DFT results

Task: estimate the r2SCAN+rVV10 result for Tl2CaNb2O7 (space group C2/m).
Answer: unit cell volume 351.4 Å³ and number of formula units Z 2

Task: estimate the GFN1-xTB (tight binding) result for B3N2P (space group C222).
Answer: unit cell volume (24 atoms) 187.8 Å³

Q: What does vdW-DF3-opt2 give for tetragonal GdC2?
A: The unit cell volume (Z = 2) is 85.56 Å³ and the volume per atom is 14.26 Å³.

Q: What does DFT-PBEsol give for LaCaPtAl (space group R3m)?
A: The unit cell volume (hexagonal axes, Z = 3) is 352.2 Å³ and the volume per atom is 29.35 Å³.

Task: estimate the rigid-ion Morse (force field) result for Ba4ZrTiSn2O12 (space group I4/mmm).
Answer: unit cell volume 555.3 Å³, number of atoms in the cell 40 and volume per atom 13.88 Å³

Q: What does r2SCAN+rVV10 give for InSb5 (space group P-3m1)?
A: The unit cell volume (Z = 1) is 171.7 Å³.

Q: What does DFT-PBEsol give for RbNaZnS2 (space group C2/c)?
A: The unit cell volume is 499.3 Å³ and the number of formula units Z is 4.

Q: What does r2SCANh give for Sb2O5 (space group C2/c)?
A: The unit cell volume is 318.9 Å³ and the number of formula units Z is 4.

Q: What does DFT-PBEsol give for CaY2C6 (space group C2/m)?
A: The unit cell volume is 249.3 Å³, the number of formula units Z is 2 and the volume per atom is 13.85 Å³.

Q: What does AM05 give for B2 ZrRu?
A: The unit cell volume is 33.68 Å³ and the number of atoms in the cell is 2.

Task: estimate the DFT-PBE result for Hf2ZrTiS8 (space group I-42m).
Answer: unit cell volume 490.6 Å³, number of formula units Z 2 and volume per atom 20.44 Å³

Task: estimate the PET-OMat-S+D3(BJ) (machine-learned potential) result for InAl7As5P3 (space group R3m).
Answer: unit cell volume (hexagonal axes) 1076 Å³, number of formula units Z 3 and volume per atom 22.41 Å³

Q: What does DFT-PBEsol give for IrPSe (space group Pmn21)?
A: The unit cell volume (Z = 2) is 101.0 Å³.

Task: estimate the PET-OMat-S (machine-learned potential) result for PtNi4 (space group I4/m).
Answer: unit cell volume (Z = 2) 118.4 Å³

Q: What does DFT-r2SCAN give for Ta2NiB2 (space group P4/mbm)?
A: The unit cell volume (Z = 2) is 111.1 Å³.

Q: What does RPBE give for ferruccite (NaBF4) (space group Cmcm)?
A: The unit cell volume is 338.2 Å³ and the number of atoms in the cell is 24.

Q: What does DFT (LDA) give for beta-tridymite SiO2 (space group P63/mmc)?
A: The unit cell volume (12 atoms) is 203.6 Å³.

Task: estimate the SevenNet-0 (machine-learned potential) result for Ti5Nb (space group Amm2) (remark: doubtful).
Answer: unit cell volume 207.6 Å³ and number of formula units Z 2

Task: estimate the DFT-r2SCAN result for Ta2RuNiSn2 (space group I-42d).
Answer: unit cell volume 448.4 Å³ and number of formula units Z 4

Task: estimate the r2SCAN+D3(BJ) result for C8H4As2 (space group P21/c).
Answer: unit cell volume (28 atoms) 414.0 Å³

Task: estimate the PET-OMat-S (machine-learned potential) result for TiMoNi2Al4 (space group Pmm2).
Answer: unit cell volume (8 atoms) 112.6 Å³

Q: What does DFT-PBEsol give for BiSb3SeTe5 (space group Cm)?
A: The unit cell volume is 621.7 Å³ and the number of formula units Z is 2.

Q: What does r2SCAN+rVV10 give for AuSbO (space group P-1)?
A: The unit cell volume (Z = 24) is 1375 Å³.

Q: What does r2SCAN+D4 give for CdI2-type TiTe2?
A: The unit cell volume (3 atoms) is 83.07 Å³ and the volume per atom is 27.69 Å³.